First-principles data

In the lab, K2SnO3 (Pnma) shows a density of 3.83 g/cm³ (X-ray density, X-ray diffraction). At the HSE06 level, K2SnO3 [Pnma] shows a calculated least direct gap of 3.96 eV, a density of 3.84 g/cm³ and an energy above competing phases of -21 meV/atom. According to r²SCAN, BaAgAu4In2 [R-3m, no. 166] has a field gradient Vzz (Ba) of -3.15 ×10²¹ V/m², a field gradient's asymmetry (Ba) of 0.00, a quadrupole coupling size (Ba) of 18.0 MHz, a highest NQR line (Ba) of 9.00 MHz, a field gradient Vzz (Ag) of 3.96 ×10²¹ V/m² and a field gradient's asymmetry (Ag) of 0.00. According to r²SCAN+rVV10, V2P4S13 [P-1] has an energy above hull of 0.0 meV/atom, a cohesive energy of 3.89 eV/atom and a density of 2.41 g/cm³. At the r²SCAN + spin-orbit coupling level, electrons in CdUO4 [Cmmm] (remark: The electrons are so heavy that they may hop rather than move in bands, which the calculation assumes) shows a Seebeck coefficient at 900 K (doping 1e+18 per cm³) of -843 μV/K, a Seebeck coefficient at 900 K (doping 1e+19 per cm³) of -646 μV/K, a Seebeck coefficient at 900 K (doping 1e+20 per cm³) of -447 μV/K and a Seebeck coefficient at 900 K (doping 1e+21 per cm³) of -246 μV/K.